We ran r²SCAN+SOC on p-type conduction in YNb<sub>3</sub>S<sub>6</sub> (#193) (remark: The undoped crystal's own electrons and holes change the coefficient by 10 μV/K or more up to 10¹⁸ per cm³ at 600 K and up to 10¹⁹ at 900 K, and the second set's often at heavier doping and lower temperature too. Those values hang on the gap, and on giving electrons and holes the same relaxation time. r2SCAN usually makes a gap too narrow. HSE06 gives these bands a gap of 0.85 eV) and found that its highest power factor over relaxation time (with a coefficient of at least 100 microvolt per K, 300 K) is 2.9 ×10¹⁰ W/(m K² s) and its highest power factor over relaxation time (with a coefficient of at least 100 microvolt per K, 600 K) is 12 ×10¹⁰ W/(m K² s).
When p-type conduction in Fe<sub>3</sub>Al<sub>2</sub>Si<sub>3</sub> (#2) is calculated with r²SCAN+SOC (remark: The undoped crystal's own electrons and holes change the coefficient by 10 μV/K or more up to 10¹⁹ per cm³ at 600 K and up to 10²⁰ at 900 K, and the second set's often at heavier doping and lower temperature too. Those values hang on the gap, and on giving electrons and holes the same relaxation time. HSE06 gives these bands a gap of 1.00 eV), the highest power factor over relaxation time (300 K) is 9.5 ×10¹⁰ W/(m K² s), the highest power factor over relaxation time (600 K) is 20 ×10¹⁰ W/(m K² s) and the highest power factor over relaxation time (900 K) is 26 ×10¹⁰ W/(m K² s).
We ran HSE06+SOC on holes in Cd2TeSe (R3m) and found that its highest power factor over relaxation time (300 K) is 3.6 ×10¹⁰ W/(m K² s), its highest power factor over relaxation time (600 K) is 10 ×10¹⁰ W/(m K² s) and its highest power factor over relaxation time (900 K) is 19 ×10¹⁰ W/(m K² s).
We ran HSE06+SOC on n-type conduction in Y<sub>2</sub>AgAuO<sub>4</sub> (#187) and found that its highest power factor over relaxation time (with a coefficient of at least 100 microvolt per K, 300 K) is 4.7 ×10¹⁰ W/(m K² s).